First-principles data

Task: estimate the r²SCAN result for NbCu2 (Immm, no. 71).
Answer: cell volume V (6 atoms) 82.43 Å³

Q: What does PBE give for trirutile Cr2MoO6?
A: The conventional cell volume is 186.8 Å³ and the number of formula units Z is 2.

Task: estimate the PET-OMat-S (machine-learned potential) result for Cr3Al4 (I4/mmm, no. 139).
Answer: volume of the conventional unit cell 190.1 Å³ and number of atoms in the cell 14

Task: estimate the rVV10 result for CaSnSiO5 (C2/c).
Answer: unit cell volume (Z = 4) 403.8 Å³ and volume per atom 12.62 Å³

Q: What does EAM (force field) give for PdCoAu6 (I4/mmm, no. 139)?
A: The volume of the conventional unit cell (Z = 2) is 255.4 Å³.

Q: What does PET-MAD-S 1.6 (machine-learned potential) give for Mg2CdS2Se (Cmc2_1, no. 36)?
A: The cell volume is 590.9 Å³ and the number of formula units Z is 4.

Task: estimate the SevenNet-0 (machine-learned potential) result for Sn6C5Ge (P3m1, no. 156).
Answer: conventional cell volume 216.8 Å³ and number of formula units Z 1

Task: estimate the PBE result for Tl2Ba2CuO6 (I4/mmm, no. 139).
Answer: cell volume (22 atoms) 362.7 Å³ and volume per atom 16.49 Å³

Task: estimate the PET-OMat-S (machine-learned potential) result for BaCaCo5Ge4 (Cm, no. 8).
Answer: conventional cell volume 397.7 Å³ and number of formula units Z 2

Task: estimate the r²SCAN result for Tl2BiF5 (C2).
Answer: cell volume 305.3 Å³ and number of atoms in the cell 16

Task: estimate the rev-vdW-DF2 result for GeHf3O8 (Cmmm, no. 65).
Answer: unit-cell volume 281.0 Å³ and number of atoms in the cell 24

Task: estimate the PET-OMat-S (machine-learned potential) result for Pt3C (P6_322, no. 182).
Answer: unit cell volume (8 atoms) 109.5 Å³

Task: estimate the AM05 result for BaSr3Bi2S (I4mm, no. 107).
Answer: conventional cell volume 536.7 Å³ and number of atoms in the cell 14

Q: What does LDA give for Zn2STe (P3m1, no. 156)?
A: The unit cell volume is 270.7 Å³, the number of formula units Z is 3 and the volume per atom is 22.56 Å³.

Task: estimate the vdW-DF3-opt1 result for Pd2Ag2Zn (I4/mmm, no. 139).
Answer: unit cell volume 152.2 Å³ and number of atoms in the cell 10

Task: estimate the r²SCAN result for CsScTa2S6 (P6_3/mcm, no. 193).
Answer: unit cell volume (Z = 2) 557.0 Å³

Q: What does SevenNet-0 (machine-learned potential) give for Ga2Te3 (Cm)?
A: The unit cell volume is 330.4 Å³ and the number of atoms in the cell is 10.

Task: estimate the r²SCAN result for Sc3C4 (P4/mnc, no. 128).
Answer: unit-cell volume (70 atoms) 875.0 Å³

Q: What does r²SCAN give for LaPO4 (P21/c)?
A: The cell volume (24 atoms) is 308.6 Å³ and the volume per atom is 12.86 Å³.

Task: estimate the HSE06 result for Au3Cu2 (Immm, no. 71).
Answer: unit cell volume 154.0 Å³, number of atoms in the cell 10 and volume per atom 15.40 Å³

Q: What does PBEsol give for V8Ir (I4/mmm)?
A: The unit cell volume is 233.5 Å³, the number of formula units Z is 2 and the volume per atom is 12.97 Å³.

Q: What does PBE give for Mo (Im-3m, no. 229)?
A: The unit-cell volume is 31.63 Å³ and the number of atoms in the cell is 2.

Q: What does rVV10 give for SnGe3S4 (Pm, no. 6)?
A: The volume of the unit cell is 184.8 Å³ and the number of formula units Z is 1.

Task: estimate the PET-OMat-S (machine-learned potential) result for HCoO2 (Cmcm, no. 63).
Answer: volume of the conventional unit cell 122.9 Å³ and number of formula units Z 4